- Fe$_{3}$CoPd$_{2}$Ni$_{6}$ (space group #99): r2SCAN (remark: another spin order may be lower) net magnetic moment 16.15 μB/formula unit
- Ge2TeSe (space group R3m): HSEsol net magnetic moment 0.00 μB/formula unit
- NaNbB4 (space group Cmmm): PBE net moment 0.00 μB/formula unit
- RbLa$_{2}$CuTeSe$_{3}$ (space group #63): r2SCAN magnetic moment 0.00 μB/formula unit
- LuOI (space group P4/nmm): HSE06+D3 total spin moment per formula unit 0.00 μB
- Mn$_{2}$BiI (space group #156): HSE06 magnetic moment 0.00 μB/formula unit
- Mn$_{2}$FeOF$_{5}$ (space group #29): r²SCAN+U total spin moment per formula unit 0.00 μB
- HgIBr (space group #4): r²SCAN+rVV10 total spin moment per formula unit 0.00 μB
- Ca$_{2}$MgO$_{2}$Cl$_{2}$ (space group #139): r²SCAN+rVV10 total magnetic moment 0.00 μB per formula unit
- tetragonal spinel CoV$_{2}$O$_{4}$: r²SCAN+U magnetic moment per formula unit 1.00 μB
- WFe$_{2}$Pt (space group #119): HSEsol magnetic moment per formula unit 3.93 μB
- NpCo2Ge2 (space group I4/mmm): r2SCAN net magnetic moment 0.00 μB/formula unit
- Th$_{3}$Al$_{2}$C$_{4}$ (space group #10): r2SCAN total magnetic moment 0.00 μB/formula unit
- TmCrF$_{6}$ (space group #225): r²SCAN+U (remark: 4f moments left out) total magnetic moment 0.00 μB per formula unit
- CoRhGa$_{2}$ (space group #225): r2SCAN total magnetic moment 0.00 μB per formula unit
- YNI (space group #12): r²SCAN+rVV10 net moment 0.00 μB per formula unit
- LuBiO$_{4}$ (space group #65): r²SCAN+rVV10 total spin moment 0.00 μB per formula unit
- KNiAu3(CN)6 (space group P312): r2SCAN total spin moment 2.00 μB/formula unit
- Mg$_{4}$TiNbRh$_{4}$ (space group #65): r2SCAN net magnetic moment 0.00 μB per formula unit
- Mn3Fe3Co2Pd2 (space group P4mm): BEEF-vdW (remark: another spin order may be lower) total spin moment 21.56 μB per formula unit
- Sr17Cu18ZnP18 (space group C2): HSE06 total spin moment 0.00 μB/formula unit
- Ca$_{2}$Pt$_{3}$O$_{8}$ (space group #166): HSE06 total spin moment 0.00 μB/formula unit
- Na$_{3}$MnGaO$_{3}$F$_{2}$ (space group #156): r²SCAN+U magnetic moment 0.00 μB per formula unit
- CsSm2CuSe4 (space group Cmcm): PBE (remark: 4f moments left out) total spin moment per formula unit 0.00 μB